When N replacing O (N_O) (next to 1 Ti and 2 Zr) in zirconium titanate (ZrTiO4) (space group Pmc21) (1-in-16 replacement) is calculated with r²SCAN, the substitution energy is 5.64 eV.

When the (0001) surface plane of AuBaSi (space group P-6m2) is calculated with GGA-PBE, the work function is 1.48 eV.

We ran GGA-PBE on PdNiHf4 (space group P4/nbm) and found that its bulk modulus is 134 GPa.

We ran r2SCAN, harmonic on half-Heusler IrHfSb (space group F-43m) and found that its lowest optical phonon at Γ (negative if imaginary) by r2SCAN is 163 cm⁻¹, its highest phonon at Γ without the LO shift by r2SCAN is 175 cm⁻¹, its lowest phonon among the waves that double the cell (negative if imaginary) by r2SCAN is 86 cm⁻¹, its most imaginary phonon (negative, or 0 if there is none) by r2SCAN is 0 cm⁻¹, its top of the phonon spectrum by r2SCAN is 207 cm⁻¹ and its mean phonon frequency by r2SCAN is 144 cm⁻¹.

When Bi2CdTe3 (space group P-3m1) is calculated with r²SCAN, the density is 7.77 g/cm³, the cohesive energy is 2.25 eV/atom and the states at Fermi level is 0.214 per eV per atom.

We ran r²SCAN on EuPdGa2 (space group Cmcm) and found that its shear modulus is 21 GPa and its Young's modulus is 55 GPa.

We ran rVV10 on Ir5Ru (space group C2/m) and found that its density of states within about 0.2 eV of the Fermi level is 0.863 states/eV per atom.

When ThHg6 (space group P4/mmm) is calculated with r²SCAN, the energy of formation is -0.17 eV/atom.